crystal  symmetry  method  result
ordered Cd₀.₇₅Hg₀.₂₅S  Pm  DFT-PBEsol  volume of the conventional unit cell 599.7 Å³; number of atoms in the cell 24; volume per atom 24.99 Å³
Zr8Zn4InGa3  Immm  DFT-PBEsol  unit-cell volume (32 atoms) 587.0 Å³
CaPd6Pb  P4/mmm  DFT-r2SCAN  unit cell volume (16 atoms) 271.8 Å³
wakefieldite-(Nd) (NdVO₄)  -  BLYP  volume of the unit cell (Z = 4) 367.0 Å³
Mg2Ni3Si  R-3m  DFT-r2SCAN  cell volume V (hexagonal axes) 232.7 Å³; number of formula units Z 3
C12H18Cd2Cl4N6Se2  P-1  r²SCAN+D3(BJ)  unit-cell volume (Z = 1) 535.7 Å³
Hf₅Sn₃  P6₃/mcm  DFT-r2SCAN  volume of the unit cell (16 atoms) 349.3 Å³; volume per atom 21.83 Å³
Ba2ZrTiO6  Amm2  PET-OMat-S (machine-learned potential)  unit cell volume 289.8 Å³; number of formula units Z 2
LaYSc₂O₆  P4/mmm  MACE-MPA-0 (machine-learned potential)  volume of the conventional unit cell 132.4 Å³; number of formula units Z 1
ScCuAlIn  Pmmm  MACE-MPA-0 (machine-learned potential)  unit-cell volume 72.20 Å³; number of formula units Z 1
LiGeNO  Pca2₁  MACE-MPA-0 (machine-learned potential)  unit cell volume 181.7 Å³; number of formula units Z 4
MnFeCoAs  I4₁/amd  DFT-r2SCAN  unit-cell volume 436.8 Å³; number of formula units Z 8
MoPt  Pmma  vdW-DF3-opt2  conventional cell volume (Z = 2) 60.56 Å³
Bi₂MgO₆  I4/m  DFT-r2SCAN  volume of the conventional unit cell (Z = 8) 1143 Å³
Ga3Al2Sb5  R3m  PET-OMat-S+D3(BJ) (machine-learned potential)  cell volume V (hexagonal axes) 868.6 Å³; number of atoms in the cell 30; volume per atom 28.95 Å³
simple cubic Ge  -  PET-OMat-S (machine-learned potential)  conventional cell volume 19.74 Å³; number of atoms in the cell 1
CsNa₂P  Pmmn  r²SCAN+rVV10  cell volume (8 atoms) 249.0 Å³; volume per atom 31.12 Å³
Ta₂Pd  I4/mmm  PET-OMat-S (machine-learned potential)  conventional cell volume 102.5 Å³; number of formula units Z 2
FeCoNi₁₄  Amm2  DFT-r2SCAN  unit cell volume 340.2 Å³; number of atoms in the cell 32
ordered Ga₂Se₁.₅S₁.₅  P1  DFT-PBE  unit cell volume (10 atoms) 243.1 Å³
TiV₄₇Ga₁₅BC₁₆  P1  DFT-r2SCAN  unit cell volume 952.8 Å³; number of formula units Z 1; volume per atom 11.91 Å³
VTe2  P-6m2  r²SCAN+rVV10  unit-cell volume 243.5 Å³; number of formula units Z 3
K₃NpBr₆  P2₁/c  r²SCAN+U  cell volume (Z = 2) 746.6 Å³
CoMnTeO₆  P4̄2₁m  r²SCAN+U  unit cell volume (Z = 2) 189.7 Å³; volume per atom 10.54 Å³